First-principles data

We ran r²SCAN+rVV10 on ZrSeSI2 (P-1) and found that its number of 4d electrons per zirconium atom in filled states is 2.8, its number of 4p electrons per selenium atom in filled states is 4.1, its mean energy of the filled selenium 4p states measured from the valence band edge is -2.78 eV, its number of 3p electrons per sulfur atom in filled states is 4.3, its mean energy of the filled sulfur 3p states measured from the valence band edge is -3.40 eV and its number of 5p electrons per iodine atom in filled states is 5.3.